When GaRhRuSc (space group Pmmm, no. 47) is calculated with r²SCAN, the modulus of the ruthenium nuclear quadrupole coupling e²Qq/h is 36.3 MHz, the highest Ru NQR frequency is 10.0 MHz, the principal component of the electric field gradient at the rhodium site is -8.00 ×10²¹ V/m², the (Vxx − Vyy)/Vzz at the Rh site is 0.15, the principal component of the electric field gradient at the gallium site is -4.20 ×10²¹ V/m² and the (Vxx − Vyy)/Vzz at the Ga site is 0.67.